First-principles data

Cu3ZrO4 (C2/c); r²SCAN; net magnetic moment: 0.00 μB per formula unit